## LiCe3(PO4)4 (P1, triclinic)
r2SCAN+U results
net spin moment: 0.0 μ_B/atom

## Ta4MoAs4 (I4/m, tetragonal)
r2SCAN results
net spin moment: 0.0 μ_B/atom

## ScCoNiGe2 (I-4m2, tetragonal), (100) facet, 7.6-Å-thick slab
LDA results
net spin moment: 0.0 μ_B/atom

## SrAg2SnO4 (I4/mmm)
r2SCAN results
net spin moment: 0.0 μ_B/atom

## Mg11Ti4O16 (C2)
r2SCAN+U results
net spin moment: 0.0 μ_B/atom

## SrRuTeO6 (P312, trigonal), (0001) plane strained biaxially by -2.25%, remaining dimensions unchanged
r2SCAN results
net spin moment: 0.2 μ_B/atom

## ordered FeSe0.5S0.5 (P4mm, tetragonal)
r2SCAN+rVV10 results
net spin moment: 0.0 μ_B/atom

## V3Ir2Pt (Imma)
r2SCAN results
net spin moment: 0.0 μ_B/atom

## TlFeSbF6 (P1, triclinic)
r2SCAN+U results
net spin moment: 0.4 μ_B/atom

## Na2MoF5 (P4/mmm)
r2SCAN+SOC results
remark: not the ground state
net spin moment: 0.4 μ_B/atom

## Fe4Sn3 (I4/mmm, tetragonal)
PBEsol results
net spin moment: 1.3 μ_B/atom

## AsSeS (C2/m, monoclinic)
r2SCAN+rVV10 results
net spin moment: 0.0 μ_B/atom